Calculated properties

Formula  Symmetry  Theory  Result
BaSrHfZrO₆  F4̄3m, cubic  PBEsol  cell volume 567.8 Å³; number of formula units Z 4
ordered SnS₀.₂₅Se₁.₇₅  Pm, monoclinic  r2SCAN+D3(BJ)  unit cell volume (12 atoms) 310.5 Å³; volume per atom 25.87 Å³
Cs₃F₂I  P3̄m1, trigonal  r²SCAN  cell volume 211.0 Å³; number of formula units Z 1; volume per atom 35.16 Å³
Ti₃Ni₄Ge₄  Immm, orthorhombic  r²SCAN  unit cell volume 301.4 Å³; number of atoms in the cell 22